Calculated properties

Task: estimate the LAK result for orthorhombic HgCdSBr (space group Cmmm, no. 65).
Answer: unit-cell volume 953.0 Å³ and number of atoms in the cell 32

Q: What does r2SCAN+rVV10 give for La4PtSe3 (space group Cmmm)?
A: The unit-cell volume (Z = 2) is 452.8 Å³.

Q: What does r2SCAN give for tetragonal Sc2TiIr3 (space group P4/mmm, no. 123)?
A: The unit-cell volume (6 atoms) is 96.54 Å³.

Q: What does PET-OMat-S+D3(BJ) (machine-learned potential) give for antimonselite (Sb2Se3)?
A: The unit-cell volume is 528.1 Å³ and the number of atoms in the cell is 20.

Task: estimate the r2SCAN+rVV10 result for monoclinic CsAsS3 (space group C2/m, no. 12).
Answer: unit-cell volume (Z = 4) 618.8 Å³ and volume per atom 30.94 Å³

Task: estimate the r2SCAN result for rhombohedral K3TeO3F3 (space group R3, no. 146) (remark: doubtful: two programs disagree under PBEsol).
Answer: unit-cell volume (hexagonal axes) 513.4 Å³ and number of atoms in the cell 30

Task: estimate the PET-OMat-S (machine-learned potential) result for FePb4S2Te3 (space group I4mm).
Answer: unit-cell volume (20 atoms) 605.2 Å³

Q: What does MACE-MPA-0 (machine-learned potential) give for Al4BN4As (space group R3m)?
A: The unit-cell volume (hexagonal axes, Z = 3) is 364.3 Å³ and the volume per atom is 12.14 Å³.

Task: estimate the PBEsol result for tetragonal Si2ClF5 (space group I4mm, no. 107) (remark: doubtful).
Answer: unit-cell volume 334.5 Å³ and number of formula units Z 2

Q: What does MACE-MPA-0 (machine-learned potential) give for trigonal CoMn (space group P-3m1, no. 164)?
A: The unit-cell volume is 42.91 Å³ and the number of formula units Z is 2.

Task: estimate the r2SCAN result for tetragonal Na2InAlTe4 (space group I-4, no. 82).
Answer: unit-cell volume 577.1 Å³ and number of formula units Z 2

Task: estimate the r2SCAN result for Rb4OBr2 (space group I4/mmm).
Answer: unit-cell volume (Z = 2) 511.3 Å³

Task: estimate the optB88-vdW result for tetragonal BaAg2Si2 (space group I4/mmm, no. 139).
Answer: unit-cell volume 220.1 Å³, number of formula units Z 2 and volume per atom 22.01 Å³

Q: What does HSE06 give for monoclinic MgHg2S3 (space group Cc, no. 9)?
A: The unit-cell volume (24 atoms) is 594.8 Å³.

Task: estimate the r2SCAN result for hexagonal NiRh (space group P-6m2, no. 187).
Answer: unit-cell volume (2 atoms) 25.02 Å³

Task: estimate the r2SCAN result for trigonal Li2Mg4S5 (space group P-3m1, no. 164).
Answer: unit-cell volume (11 atoms) 185.5 Å³ and volume per atom 16.86 Å³

Task: estimate the PET-OMat-S (machine-learned potential) result for monoclinic Ni3WB4 (space group Cm, no. 8).
Answer: unit-cell volume 142.4 Å³, number of formula units Z 2 and volume per atom 8.903 Å³

Q: What does PBE give for tetragonal Hg2STe (space group P4/mmm, no. 123)?
A: The unit-cell volume is 102.2 Å³ and the number of formula units Z is 1.

Task: estimate the mBEEF result for MgZr3 (space group Pm-3m).
Answer: unit-cell volume (4 atoms) 88.24 Å³ and volume per atom 22.06 Å³

Q: What does optB88-vdW give for cubic NiSi2 (space group Fm-3m, no. 225)?
A: The unit-cell volume (12 atoms) is 163.2 Å³.

Task: estimate the PBEsol result for tetragonal ordered Ga0.5Al0.5N (space group P4/mmm, no. 123).
Answer: unit-cell volume (4 atoms) 35.55 Å³

Task: estimate the r2SCAN+rVV10 result for BaMnS2 (space group Pnma).
Answer: unit-cell volume (16 atoms) 399.5 Å³

Q: What does PET-OMat-S (machine-learned potential) give for cubic Zr3AlC (space group Pm-3m, no. 221)?
A: The unit-cell volume is 92.55 Å³ and the number of formula units Z is 1.

Task: estimate the PET-OMat-S (machine-learned potential) result for Zn9AlGa2 (space group P-1) (remark: doubtful: it relaxed to a cell whose proportions differ from the given one's by over 8%).
Answer: unit-cell volume 193.7 Å³ and number of formula units Z 1

Task: estimate the BEEF-vdW result for monoclinic Mg2Al2Te2Se3 (space group C2/m, no. 12).
Answer: unit-cell volume 488.6 Å³ and number of atoms in the cell 18

Task: estimate the PET-OMat-S (machine-learned potential) result for YScAlN3 (space group P3m1).
Answer: unit-cell volume (6 atoms) 69.19 Å³

Q: What does r2SCAN give for Sr2CoAl2O7 (space group P-421m)?
A: The unit-cell volume is 337.7 Å³ and the number of formula units Z is 2.

Q: What does r2SCAN give for tetragonal double perovskite Ba2YTaO6?
A: The unit-cell volume is 301.8 Å³, the number of atoms in the cell is 20 and the volume per atom is 15.09 Å³.

Q: What does r2SCAN+rVV10 give for rhombohedral Sr12P6O (space group R-3, no. 148)?
A: The unit-cell volume (hexagonal axes, 57 atoms) is 1814 Å³.

Q: What does PET-OMat-S+D3(BJ) (machine-learned potential) give for triclinic ordered Hg0.25Mg0.25Zn0.5S0.5Se0.5 (space group P1, no. 1)?
A: The unit-cell volume (16 atoms) is 372.1 Å³.

Task: estimate the r2SCAN-L result for tetragonal ordered Sr0.5Ca0.5MoO4 (space group I-4, no. 82).
Answer: unit-cell volume 331.6 Å³ and number of atoms in the cell 24

Task: estimate the SevenNet-0+D3(BJ) (machine-learned potential) result for hexagonal LiBa2AgP2 (space group P-6m2, no. 187).
Answer: unit-cell volume (6 atoms) 151.2 Å³ and volume per atom 25.20 Å³